Calculated properties

MnAuSb2 [Pm]; DFT (r2SCAN); magnitude of the spin contribution to the manganese magnetic moment in the presence of SOC: 4.10 μB; total spin magnetic moment with spin-orbit coupling: 3.88 μB per formula unit
Aurivillius-phase CaBi2Ta2O9 [Cmc21, orthorhombic], F-for-O substitution (F_O), site 4a at 0 0.33 0.43, in the growth that favours it most; r2SCAN with HSE06 band edges (remark: further charges may be stable); formation energy ΔEf with the Fermi level at the center of the bandgap: -0.22 eV
CrNb2Se2S4 [Pm, monoclinic]; hybrid DFT (HSE06); theoretical VBM–CBM gap: 0.00 eV
K3LiPa3S8 [R-3m, rhombohedral]; r2SCAN+rVV10; average QTAIM charge of K: 0.82 e; average QTAIM charge of Li: 0.91 e; average QTAIM charge of Pa: 2.22 e; average QTAIM charge of S: -1.26 e
Sn4CGe3 [P3m1, trigonal], +1.8% shear strain between [0001] and [1-100]; DFT (r2SCAN); strain energy per atom: 0.682 meV per atom; τ: 0.511 GPa
MgCdHg4P4 [C2/m, monoclinic]; DFT (r2SCAN) (remark: doubtful: the average over energy may be far from the value at the Fermi level itself, and can even change the other way); mean density of states in a window of roughly ±0.2 eV centred on EF: 0.139 states/eV per atom
TeOF2 [P21], holes; r2SCAN + spin-orbit coupling; 300 K Seebeck coefficient when doped to 1e+18 carriers per cubic centimeter: 657 μV/K; 300 K Seebeck coefficient when doped to 1e+19 carriers per cubic centimeter: 459 μV/K; 300 K Seebeck coefficient when doped to 1e+20 carriers per cubic centimeter: 264 μV/K; 300 K Seebeck coefficient when doped to 1e+21 carriers per cubic centimeter: 95 μV/K
Ca4PtN [C2/c]; DFT (r2SCAN); hyperbolic window width: 0.00 eV; average interband contribution to Im(ε) in the 800–2500 nm range: 20
CrB-type YSi [Cmcm]; DFT (r2SCAN); shortest Si–Si distance: 2.50 Å; NN Y–Si separation: 2.96 Å
TiSi39C40 [Pm], (20-1) surface; DFT (r2SCAN) (remark: may be polar); γ_surf: 3.82 J/m2
wadeite (K2ZrSi3O9), substitutional Tm on the K site; r2SCAN with HSE06 band edges (remark: further charges may be stable); number of unpaired electrons outside 4f shells in charge state +2: 0.00; number of unpaired electrons outside 4f shells in charge state +1: 1; number of unpaired electrons outside 4f shells in charge state 0: 0.00
ZrCr2Al20 [Fd-3m, cubic]; DFT (r2SCAN); largest atom-resolved magnetic moment: 1.70 μB; magnetization: 0.10 T; modulus of the electron spin polarization P(EF): 9 %; ferromagnetic stabilization energy relative to the lowest competing magnetic order: 63 meV per magnetic atom
stishovite (SiO2) [P42/mnm, tetragonal]; SevenNet-0 (machine-learned potential); formation enthalpy: -2.65 eV atom⁻¹; vs experiment: formation enthalpy = -874.4 kJ/mol (stishovite, 298 K)
ordered Ga0.25Al0.75As [P-43m, cubic]; DFT (r2SCAN); linear pressure coefficient of Eg: 45.5 meV/GPa; theoretical hydrostatic deformation potential of the gap (dE_g/dlnV): -3.41 eV; hydrostatic bulk modulus: 75.0 GPa
PtSiS [Pca21], at 15 GPa; DFT (r2SCAN); lowest optical phonon frequency at Γ (imaginary shown as negative): 127.1 1/cm; ε∞ (isotropic average): 12.82; polarization-averaged long-wavelength refractive index: 3.580
BiSbTeO6 [P-31c, trigonal]; DFT (r2SCAN); antimony 5p occupation number per atom: 1.0; occupied Sb 5p band centre relative to the VBM: -6.15 eV; tellurium 5s occupation number per atom: 1.7; occupied Te 5s band centre relative to the VBM: -9.11 eV; tellurium 5p occupation number per atom: 1.7; occupied Te 5p band centre relative to the VBM: -6.18 eV